First-principles data

Formula; Symmetry; Case; experiment; Theory; Result
CuAuI2; Pccm; -; -; optB86b-vdW; net magnetic moment μ 0.00 μB/atom
orthorhombic Cl2FNbO; Cmc21; -; -; r²SCAN+rVV10; V/N 21.4 Å³/atom
rutile O2Sn; -; at a pressure of 6 GPa; O2Sn (rutile, P42/mnm) at ambient pressure: band gap = 3.5 eV; GLLB-SC; theoretical direct band gap 3.382 eV
InAl2P2As; I-4m2; -; -; GW (G0W0 from PBE); theoretical bandgap energy 2.14 eV
tetragonal CaP4Sc4; I4/mmm; -; -; r2SCAN; "crystal density 2.97 g/cm^3; energy relative to competing phases 37 meV atom⁻¹; cohesive energy of the solid 5.02 eV/atom; D(EF) 0.29 per eV per atom"
Th2Se3S; P-62m; -; -; r²SCAN+rVV10; K0 99 GPa
monoclinic In5Sn; C2/m; under biaxial strain of -1.5% in the (010) plane; -; PBEsol; "longest In bond length in the first coordination shell 3.500 Å; strain along the (010) plane normal 2.257 %"
monoclinic Al5Li5Ni8O18; Cm; -; -; r²SCAN+U; "maximum magnetic moment on an individual atom 1.67 μ_B; magnetisation μ0M 0.00 T; ferromagnetic stabilization energy relative to the lowest competing magnetic order -110 meV per magnetic atom"
rhombohedral Sb; -; uniaxial strain ε = +0.5% along [1-100]; "unstrained Sb (A7, R-3m): density = 6.62 g/cm³; unstrained Sb (rhombohedral, R-3m): a = 4.307, c = 11.273 Å (hexagonal axes)"; PBEsol; "lattice parameter a 4.334 Å; c 11.05 Å; crystal density 6.773 g/cm^3; avg. NN distance rNN 2.925 Å; distance from antimony to the closest atom in its first coordination shell 2.925 Å; longest Sb bond length in the first coordination shell 3.301 Å"
tetragonal MnNbO4; I41md; -; -; PBE+U; "maximum magnetic moment on an individual atom 3.45 μ_B; magnetisation μ0M 0.67 T; ferromagnetic stabilization energy relative to the lowest competing magnetic order 24 meV per magnetic atom"
NiRh2O4; Fd-3m; -; -; PBE; "maximum magnetic moment on an individual atom 1.28 μ_B; magnetisation μ0M 0.30 T; magnitude of the spin polarisation of the Fermi-level density of states 100 %; ferromagnetic stabilization energy relative to the lowest competing magnetic order 50 meV per magnetic atom"
Na2FeTeO6; C2/c; -; -; r2SCAN; "crystal density 4.47 g/cm^3; cohesive energy of the solid 4.14 eV/atom"